Calculated properties

formula	theory	remark	n-SBH [eV]	p-SBH [eV]
Pm-3m VTc(100) on Pn-3m SiC2N4(100)	r2SCAN+rVV10 with HSE06 band edges	this method failed a lab check: a barrier's change between two metals on one substrate	2.78	2.79
Ge(100)–NbRh interface	r2SCAN with HSE06 band edges	this method failed its lab check	0.51	0.14